Computed values

crystal & functional & remark & Seebeck coefficient (300 K) [μV/K] \\
\hline
melt-quenched amorphous Mo$_{77}$Cu$_{23}$ & r2SCAN & a learned potential made the glass; some cells are partly ordered; not converged & 2.1 \\